DFT results

Task: estimate the r2SCAN+rVV10 result for trigonal ordered HfTe<sub>0.5</sub>Se<sub>1.5</sub> (space group P-3m1).
Answer: energy above hull 11 meV/atom, cohesive energy 5.39 eV/atom, density 7.43 g/cm³ and formation energy with spin-orbit coupling -1.391 eV/atom